Simulation summary

- C13H23BrO (P2_1): r²SCAN+rVV10 me* 2.00 m_e
- Hg2GeSiAs4 (I-4), -2% uniaxial strain along [001]: PET-OMat-S (machine-learned potential) softest optical mode frequency at q = 0 (negative if unstable) 23.64 cm⁻¹
- Zn2Ge2As3P (C2), at 300 K: r2SCAN meta-GGA frequency at 50% cumulative lattice thermal conductivity for 100 nm grains 69 cm⁻¹, frequency at 90% cumulative lattice thermal conductivity for 100 nm grains 146 cm⁻¹
- CaLaPt4 (C2/m): r2SCAN meta-GGA mean atomic volume 22 Å³ per atom
- MgCu2SiS4 (I-42m), antisite Si on the Mg sublattice (SiMg), in the growth that favours it most: r²SCAN with HSE06 band edges E_form (EF at midgap) 2.62 eV
- Cu14Ni15TiH16 (P1): r2SCAN meta-GGA formation enthalpy 0.0 eV atom⁻¹
- Ti2At3Cl3 (P-62m): r²SCAN+rVV10 valence-band separation Ev1 − Ev2 within the VBM spin channel 0.00 eV
- SrB4O6F2 (P-1): diffusion Monte Carlo on cohesion (with LDA's fixed nodes, against r²SCAN) cohesive energy correction ΔE_coh from diffusion quantum Monte Carlo -0.06 eV atom⁻¹
- YLi2SbS4 (Imma): r2SCAN meta-GGA n-type DOS effective mass 1.3 m_e, NC (300 K) 3.7e+19 cm⁻³, energy offset of the second conduction band from the first 0.00 eV, mh 0.47 m_e, effective hole mass for density of states calculations 0.54 m_e, hole effective density of states (Nv) at 300 K 1e+19 cm⁻³
- NbGd2O5 (P4/n): r2SCAN meta-GGA (remark: the magnetic order is undecided) total magnetic moment per atom 0.0 μ_B/atom
- Zn2OSe (I-42d), at 300 K: r2SCAN meta-GGA median phonon MFP for thermal transport 94 nm, median phonon group velocity (heat-carrying modes) 2.4 km/s, median phonon scattering time for heat-carrying modes 37 ps
- Na2KP (Fm-3m): DFT-LDA me* 0.13 m_e
- Sc2YLa3O6 (C2/m), +0.5% uniaxial strain along [001]: r2SCAN meta-GGA unit-cell parameter a 6.651 Å, cell parameter along the b axis 11.48 Å, lattice constant c 6.678 Å, theoretical density 4.785 g/cm3, average nearest-neighbor distance 2.156 Å, min. Y–1NN distance 2.145 Å
- W7Nb (P4/mmm), at 8 GPa: r2SCAN meta-GGA unit-cell parameter a 4.465 Å, lattice constant c 6.304 Å, theoretical density 18.23 g/cm3, average nearest-neighbor distance 2.729 Å, min. W–1NN distance 2.726 Å, maximum first-shell bond length around tungsten 2.739 Å
- IrCr4Mo (F-43m): r2SCAN meta-GGA (remark: The state that began with all its spins parallel has lost its moments, and lies 1.9 meV per spin above this order in r2SCAN, which is far less than parallel spins do in the model. So its spins don't follow the model, and none of these values can be relied on) magnon energy bandwidth 193 meV
- Y2ScAlN (P4/mmm): r2SCAN meta-GGA (remark: metallic, and in good metals electrons carry most of the heat) bulk modulus divided by modulus of rigidity 1.33, longitudinal elastic wave velocity (vl) 6.76 km/s, transverse wave speed cT 4.15 km/s, average sound speed v_avg 4.58 km/s, Debye temperature 501 K, theoretical minimum κL 1.1 W/m-K
- Zr–Ti–Hf–O glass (22.3 at.% Zr, 7 at.% Ti, 4 at.% Hf and 66.7 at.% O): r²SCAN with HSE06's shift (remark: a learned potential made the glass) calculated optical band gap (Tauc) 4.546 eV, n(633 nm) 2.210
- cementite-type triiron boride, at 300 K: r2SCAN meta-GGA frequency at 50% cumulative lattice thermal conductivity 97 cm⁻¹, frequency at 90% cumulative lattice thermal conductivity 204 cm⁻¹
- ZnAg2GeTe4 (Pc): AMSET without the carriers' screening of phonons (r²SCAN's bands fitted to HSE06's, with spin-orbit coupling) μn at 300 K from AMSET 319 cm²/(V s), AMSET-calculated power factor (PF) at 300 K, maximised over electron concentration 12.8 μW/(cm K²), Seebeck coefficient calculated with AMSET at 300 K and an electron concentration of 10¹⁹ cm⁻³ -214 μV/K, ZT at optimal n-type doping (T = 300 K, assumed κL) 0.33, electron mobility μe at 300 K along the second-highest-mobility axis (AMSET) 322 cm²/(V s), intrinsic electron–polar-phonon scattering rate at 300 K 15.4 per ps
- BiMg5Sc6 (Cmmm): r2SCAN meta-GGA bulk modulus B0 54 GPa
- LuAlSn (P-6m2): r2SCAN meta-GGA (remark: without LO-TO splitting) highest phonon wavenumber at q = 0 (without LO–TO splitting) 246 cm⁻¹
- delafossite CuAlO2 (R-3m): HSE06+BSE binding energy of the lowest zero-momentum exciton 0.580 eV, lowest bright exciton energy 3.606 eV, index of refraction n at a wavelength of 589 nm accounting for electron-hole attraction 2.464
- Zn2NbZr3 (P4/mmm): r2SCAN meta-GGA optical absorption per unit volume of a small spherical particle in water between 400 and 700 nm 13 μm²/μm³, optical absorption per unit volume of a small spherical particle in water between 700 and 1350 nm 5.4 μm²/μm³
- PdFeBr5 (C2/c): r²SCAN+U+rVV10 hole mass along the b-axis 1.3 m_e, [101] hole mass 3.0 m_e, effective hole mass 3° away from the [10−1] direction 4.9 m_e